First-principles data

According to r2SCAN, tetragonal Zr8RhPd3 in P4/mmm, no. 123 has an average Rh Bader charge of -1.70 e and an average Pd Bader charge of -1.54 e.
According to r2SCAN+U, orthorhombic CaCuCo2F8 in Cmmm, no. 65 has an average Ca Bader charge of 1.69 e, an average Cu Bader charge of 1.43 e, an average Co Bader charge of 1.56 e and an average F Bader charge of -0.78 e.
At the r2SCAN+rVV10 level, C11H12N4O7S in P1 shows an average C Bader charge of 0.20 e, an average H Bader charge of 0.19 e, an average O Bader charge of -0.85 e, an average N Bader charge of -0.27 e and an average S Bader charge of 2.57 e.
At the r2SCAN level, monoclinic Ba3Pd7Ge4 in C2/m, no. 12 shows an average Ba Bader charge of 1.27 e, an average Pd Bader charge of -0.50 e and an average Ge Bader charge of -0.08 e.
According to r2SCAN, Ca2AgO2(AsO4) in Cmc21 has an average Ag Bader charge of 1.18 e, an average Ca Bader charge of 1.64 e, an average As Bader charge of 2.78 e and an average O Bader charge of -1.21 e.
At the r2SCAN+U level, CdPuF5 in C2/c shows an average Cd Bader charge of 1.53 e, an average Pu Bader charge of 2.35 e and an average F Bader charge of -0.78 e.
At the r2SCAN level, tetragonal Zr3Ni4As4 in I-42m, no. 121 shows an average Zr Bader charge of 1.64 e, an average Ni Bader charge of -0.40 e and an average As Bader charge of -0.83 e.
According to r2SCAN+U, Mn3ClF5 in Cmmm has an average Mn Bader charge of 1.63 e, an average Cl Bader charge of -0.73 e and an average F Bader charge of -0.83 e.
At the r2SCAN+U level, monoclinic BaLaCr2O8 in C2, no. 5 shows an average Ba Bader charge of 1.69 e, an average La Bader charge of 2.27 e, an average Cr Bader charge of 2.15 e and an average O Bader charge of -1.03 e.
At the r2SCAN level, CrMn4Al3 in P4/mmm shows an average Cr Bader charge of 0.25 e, an average Mn Bader charge of -0.44 e and an average Al Bader charge of 0.50 e.
At the r2SCAN+rVV10 level, hexagonal BaSrAs2 in P-62m, no. 189 shows an average Ba Bader charge of 1.30 e, an average Sr Bader charge of 1.41 e and an average As Bader charge of -1.35 e.
At the r2SCAN level, Nb6RhPt in Pm-3 shows an average Nb Bader charge of 0.66 e, an average Rh Bader charge of -1.79 e and an average Pt Bader charge of -2.14 e.
According to r2SCAN, Ti6Ni16Si7 in Fm-3m has an average Ti Bader charge of 1.42 e, an average Ni Bader charge of -0.66 e and an average Si Bader charge of 0.28 e.
According to r2SCAN, hexagonal Nb4InGeC2 in P-6m2, no. 187 has an average Nb Bader charge of 1.30 e, an average In Bader charge of -0.55 e, an average Ge Bader charge of -0.91 e and an average C Bader charge of -1.88 e.
At the r2SCAN+U level, monoclinic Ba2Cu(PO4)2 in C2/m, no. 12 shows an average Ba Bader charge of 1.68 e, an average Cu Bader charge of 1.26 e, an average P Bader charge of 3.85 e and an average O Bader charge of -1.54 e.
At the r2SCAN level, tetragonal Ca2Au4ZnAl3 in P-4m2, no. 115 shows an average Ca Bader charge of 1.46 e, an average Au Bader charge of -2.03 e, an average Zn Bader charge of 0.28 e and an average Al Bader charge of 1.65 e.
At the r2SCAN+rVV10 level, FrAgThS3 in Cmcm shows an average Fr Bader charge of 0.83 e, an average Ag Bader charge of 0.27 e, an average Th Bader charge of 2.34 e and an average S Bader charge of -1.15 e.
At the r2SCAN+rVV10 level, C28H18N6 in P-1 shows an average C Bader charge of 0.20 e, an average H Bader charge of 0.11 e and an average N Bader charge of -1.29 e.
According to r2SCAN+rVV10, monoclinic La4SiTeSe2 in P2/m, no. 10 has an average La Bader charge of 1.56 e, an average Si Bader charge of -1.94 e, an average Te Bader charge of -1.38 e and an average Se Bader charge of -1.46 e.
According to r2SCAN+rVV10, tetragonal Ac2NTeF in I-4m2, no. 119 has an average Ac Bader charge of 2.05 e, an average N Bader charge of -1.86 e, an average Te Bader charge of -1.39 e and an average F Bader charge of -0.86 e.
At the r2SCAN level, monoclinic Ca3Ce2TiAs6 in C2/m, no. 12 shows an average Ca Bader charge of 1.43 e, an average Ce Bader charge of 1.64 e, an average Ti Bader charge of 1.60 e and an average As Bader charge of -1.53 e.
According to r2SCAN+rVV10, Tm2MgSe4 in Fd-3m has an average Tm Bader charge of 1.92 e, an average Mg Bader charge of 1.66 e and an average Se Bader charge of -1.38 e.
According to r2SCAN+U, tetragonal Rb2MnSnO4 in I-4, no. 82 has an average Rb Bader charge of 0.84 e, an average Mn Bader charge of 1.47 e, an average Sn Bader charge of 2.31 e and an average O Bader charge of -1.37 e.
At the r2SCAN+rVV10 level, VP2Se6 in R3 shows an average V Bader charge of 1.43 e, an average P Bader charge of 0.39 e and an average Se Bader charge of -0.37 e.